Calculated properties

ZnPtMg$_2$ [Fm-3m] / r²SCAN / unit cell volume (Z = 4) 257.3 Å³
ScSbTe3 [R3m] / r2SCAN+rVV10 / unit cell volume (hexagonal axes) 467.4 Å³ / number of formula units Z 3